Compound; Symmetry; Method; Result
BaSr2LaPt; #123; DFT (r2SCAN); "main component Vzz of the EFG tensor at Ba 1.23 ×10²¹ V/m²; (Vxx − Vyy)/Vzz at the Ba site 0.00; Ba quadrupolar coupling magnitude 7.02 MHz; Ba NQR frequency ν_NQR (highest line) 3.51 MHz; main component Vzz of the EFG tensor at Sr -10.1 ×10²¹ V/m²; (Vxx − Vyy)/Vzz at the Sr site 0.13"
FeInO3; Pnma; r2SCAN+U; "main component Vzz of the EFG tensor at Fe 3.74 ×10²¹ V/m²; (Vxx − Vyy)/Vzz at the Fe site 0.40; main component Vzz of the EFG tensor at In -9.46 ×10²¹ V/m²; (Vxx − Vyy)/Vzz at the In site 0.73; In quadrupolar coupling magnitude 177 MHz; In NQR frequency ν_NQR (highest line) 28.1 MHz"
NaClO3; P213; DFT (r2SCAN); "main component Vzz of the EFG tensor at Na -0.34 ×10²¹ V/m²; (Vxx − Vyy)/Vzz at the Na site 0.00; Na quadrupolar coupling magnitude 0.861 MHz; Na NQR frequency ν_NQR (highest line) 0.430 MHz; main component Vzz of the EFG tensor at Cl -29.6 ×10²¹ V/m²; (Vxx − Vyy)/Vzz at the Cl site 0.00"
Sr2Mg(OH)6; #14; DFT (r2SCAN); "main component Vzz of the EFG tensor at Sr -2.79 ×10²¹ V/m²; (Vxx − Vyy)/Vzz at the Sr site 0.49; Sr quadrupolar coupling magnitude 20.6 MHz; Sr NQR frequency ν_NQR (highest line) 3.37 MHz; main component Vzz of the EFG tensor at Mg 1.59 ×10²¹ V/m²; (Vxx − Vyy)/Vzz at the Mg site 0.65"
Ba2AgGa; #123; DFT (r2SCAN); "main component Vzz of the EFG tensor at Ga 3.62 ×10²¹ V/m²; (Vxx − Vyy)/Vzz at the Ga site 0.00; Ga quadrupolar coupling magnitude 14.9 MHz; Ga NQR frequency ν_NQR (highest line) 7.47 MHz"
ZrSiSb; #129; DFT (r2SCAN); "main component Vzz of the EFG tensor at Sb 6.77 ×10²¹ V/m²; (Vxx − Vyy)/Vzz at the Sb site 0.00; Sb quadrupolar coupling magnitude 88.9 MHz; Sb NQR frequency ν_NQR (highest line) 26.7 MHz"
Cs5AuP2; #194; r2SCAN+rVV10; "main component Vzz of the EFG tensor at P 2.82 ×10²¹ V/m²; (Vxx − Vyy)/Vzz at the P site 0.00"
NaAg2I3; #9; r2SCAN+rVV10; "main component Vzz of the EFG tensor at Na -0.14 ×10²¹ V/m²; (Vxx − Vyy)/Vzz at the Na site 0.67; Na quadrupolar coupling magnitude 0.353 MHz; Na NQR frequency ν_NQR (highest line) 0.189 MHz"
Ba2Zn2In; Immm; DFT (r2SCAN); "main component Vzz of the EFG tensor at Ba 0.94 ×10²¹ V/m²; (Vxx − Vyy)/Vzz at the Ba site 0.54; Ba quadrupolar coupling magnitude 5.38 MHz; Ba NQR frequency ν_NQR (highest line) 2.82 MHz; main component Vzz of the EFG tensor at Zn 4.65 ×10²¹ V/m²; (Vxx − Vyy)/Vzz at the Zn site 0.90"
Fe2Rh3; #164; DFT (r2SCAN); "main component Vzz of the EFG tensor at Fe -1.64 ×10²¹ V/m²; (Vxx − Vyy)/Vzz at the Fe site 0.00"
CaIrGaSn; Cmc21; DFT (r2SCAN); "main component Vzz of the EFG tensor at Ca -3.46 ×10²¹ V/m²; (Vxx − Vyy)/Vzz at the Ca site 0.89; Ca quadrupolar coupling magnitude 3.42 MHz; Ca NQR frequency ν_NQR (highest line) 0.670 MHz; main component Vzz of the EFG tensor at Ga 8.98 ×10²¹ V/m²; (Vxx − Vyy)/Vzz at the Ga site 0.10"
Sc2Pt2In; #71; DFT (r2SCAN); "main component Vzz of the EFG tensor at Sc -1.05 ×10²¹ V/m²; (Vxx − Vyy)/Vzz at the Sc site 0.52; Sc quadrupolar coupling magnitude 5.59 MHz; Sc NQR frequency ν_NQR (highest line) 1.16 MHz; main component Vzz of the EFG tensor at In 22.7 ×10²¹ V/m²; (Vxx − Vyy)/Vzz at the In site 0.45"
La2RhPt3Zn4; #115; DFT (r2SCAN); "main component Vzz of the EFG tensor at La 0.57 ×10²¹ V/m²; (Vxx − Vyy)/Vzz at the La site 0.96; La quadrupolar coupling magnitude 2.83 MHz; La NQR frequency ν_NQR (highest line) 0.546 MHz; main component Vzz of the EFG tensor at Rh 9.35 ×10²¹ V/m²; (Vxx − Vyy)/Vzz at the Rh site 0.00"
ordered AuIn0.5Ga0.5; #12; DFT (r2SCAN); "main component Vzz of the EFG tensor at In -3.53 ×10²¹ V/m²; (Vxx − Vyy)/Vzz at the In site 0.18; In quadrupolar coupling magnitude 65.9 MHz; In NQR frequency ν_NQR (highest line) 11.0 MHz; main component Vzz of the EFG tensor at Ga 2.33 ×10²¹ V/m²; (Vxx − Vyy)/Vzz at the Ga site 0.25"
ordered Ba0.75Sr0.25O; #221; DFT (r2SCAN); "main component Vzz of the EFG tensor at Ba -0.22 ×10²¹ V/m²; (Vxx − Vyy)/Vzz at the Ba site 0.00; Ba quadrupolar coupling magnitude 1.28 MHz; Ba NQR frequency ν_NQR (highest line) 0.641 MHz; main component Vzz of the EFG tensor at Sr 0.00 ×10²¹ V/m²"
TaPd3Au4; C2/m; DFT (r2SCAN); "main component Vzz of the EFG tensor at Ta 12.6 ×10²¹ V/m²; Ta quadrupolar coupling magnitude 967 MHz; Ta NQR frequency ν_NQR (highest line) 207 MHz"